Simulation summary

trigonal Li2UF6 (No. 162) / HSE06 / largest sphere-integrated U moment magnitude 1.68 μB
triclinic Ba4FePu3O12 (No. 2) / HSE06 / largest sphere-integrated Pu moment magnitude 3.60 μB / largest sphere-integrated Fe moment magnitude 3.39 μB / largest sphere-integrated O moment magnitude 0.13 μB
rhombohedral CaHgF6 (No. 148) / HSE06 / largest sphere-integrated Hg moment magnitude 0.63 μB / largest sphere-integrated F moment magnitude 0.23 μB
triclinic Fe2H2Br7 (No. 1) / HSE06 / largest sphere-integrated Fe moment magnitude 3.88 μB / largest sphere-integrated Br moment magnitude 0.18 μB